Computed values

1. AuHfNZr₂ in P4/mmm, tetragonal: r²SCAN average QTAIM charge of Hf 1.49 e, average QTAIM charge of Zr 1.51 e, average QTAIM charge of Au -2.41 e, average QTAIM charge of N -2.11 e
2. MoSi₂W₃ in Fmm2, orthorhombic, -1% [100] uniaxial strain: BEEF-vdW density of states within about 0.2 eV of the Fermi energy 0.642 states/eV per atom, strain energy per atom 1.539 meV per atom, uniaxial stress (tension positive) -3.246 GPa
3. Ba₃LaO₉Sn₂ in P-3m1, trigonal: r²SCAN Ba-5d N(EF) per eV per Ba atom 0.035, La-5d N(EF) per eV per La atom 0.006, La-4f N(EF) per eV per La atom 0.024, Sn-5s N(EF) per eV per Sn atom 0.001, Sn-5p N(EF) per eV per Sn atom 0.004, O-2p N(EF) per eV per O atom 0.80
4. Cr₃Cu₂S₅ in P6/mmm, hexagonal: r²SCAN crystallographic density Dx 3.31 g cm⁻³, cohesive energy of the solid 3.77 eV atom⁻¹, density of states at the Fermi level 0.166 per eV per atom